DFT results

crystal  symmetry  functional  result
orthorhombic lithium scandium oxide (LiSc₂O₃)  Cmmm  DFT-r2SCAN  volume of the conventional unit cell (24 atoms) 244.1 Å³; volume per atom 10.17 Å³
trigonal KPS₂  P-3m1  DFT (LDA)  volume of the conventional unit cell (4 atoms) 80.16 Å³; volume per atom 20.04 Å³
monoclinic Te₄IBr  C2/m  rev-vdW-DF2  volume of the conventional unit cell 835.2 Å³; number of formula units Z 4
tetragonal Ca-Ni-Al-Sn compound Ca₂Ni₄AlSn₃  P-4m2  DFT-r2SCAN  volume of the conventional unit cell 189.0 Å³; number of formula units Z 1
macedonite (PTO)  -  SevenNet-l3i5+D3(BJ) (machine-learned potential)  volume of the conventional unit cell 64.56 Å³; number of atoms in the cell 5
layered LiRhO₂  R-3m  DFT-r2SCAN  volume of the conventional unit cell (hexagonal axes, Z = 3) 112.6 Å³
hexagonal Mg-Cd-In compound Mg₆CdIn  P-6m2  SCAN  volume of the conventional unit cell (Z = 1) 171.4 Å³; volume per atom 21.42 Å³
tetragonal lithium strontium copper oxide (LiSr₂CuO₄)  P4/mmm  DFT-PBEsol  volume of the conventional unit cell 103.7 Å³; number of formula units Z 1; volume per atom 12.96 Å³
CuGe2P3  Imm2  HSE06+D3  volume of the conventional unit cell (12 atoms) 222.0 Å³
tetragonal scandium titanium tungsten nitride (Sc₄Ti₁₅WN₂₀)  P4/m  DFT-r2SCAN  volume of the conventional unit cell 393.2 Å³; number of atoms in the cell 40; volume per atom 9.830 Å³
YLu5Ru4Ni2  I4/mmm  DFT-HSE06  volume of the conventional unit cell 442.6 Å³; number of formula units Z 2
rhombohedral TlAlPAs  R3m  SG4  volume of the conventional unit cell (hexagonal axes) 296.4 Å³; number of atoms in the cell 12
orthorhombic Ge₂ZrTiO₆  Amm2  MACE-MPA-0 (machine-learned potential)  volume of the conventional unit cell 276.7 Å³; number of formula units Z 2
tetragonal Hf-Ag compound HfAg₅  P4/mmm  DFT-r2SCAN  volume of the conventional unit cell 107.8 Å³; number of formula units Z 1
trigonal ordered HgS₀.₅Se₀.₅  P3m1  Stillinger-Weber (force field)  volume of the conventional unit cell 106.3 Å³; number of atoms in the cell 4
orthorhombic indium gallium aluminum arsenide (InGa₂Al₃As₆)  Pmm2  MS-PBEl  volume of the conventional unit cell (Z = 1) 290.0 Å³; volume per atom 24.16 Å³
tetragonal Sc-Ir-Al compound Sc₂IrAl  P4/mmm  DFT-PBEsol  volume of the conventional unit cell (Z = 1) 70.01 Å³
monoclinic ReSeTe  Pm  r²SCAN+D3(BJ)  volume of the conventional unit cell 138.8 Å³; number of atoms in the cell 6
rhombohedral ordered MgSe₀.₅Te₀.₅  R-3m  PET-MAD-S 1.6+D3(BJ) (machine-learned potential)  volume of the conventional unit cell (hexagonal axes) 273.6 Å³; number of atoms in the cell 12; volume per atom 22.80 Å³
hexagonal Hf-Zr-Cu-Ga compound HfZrCu₂Ga₂  P-6m2  DFT-r2SCAN  volume of the conventional unit cell (12 atoms) 194.7 Å³
orthorhombic Ca₂BN  Pnma  DFT-r2SCAN  volume of the conventional unit cell (16 atoms) 306.1 Å³
CaAgSeBr  R-3m  r²SCAN+rVV10  volume of the conventional unit cell (hexagonal axes, 24 atoms) 631.4 Å³
orthorhombic Zr₄SiGe₃Te₂Se₂  Fmm2  DFT-PBEsol  volume of the conventional unit cell 955.1 Å³; number of atoms in the cell 48
Ca4S3  R-3m  PET-OMat-S (machine-learned potential)  volume of the conventional unit cell (hexagonal axes, 21 atoms) 551.1 Å³; volume per atom 26.24 Å³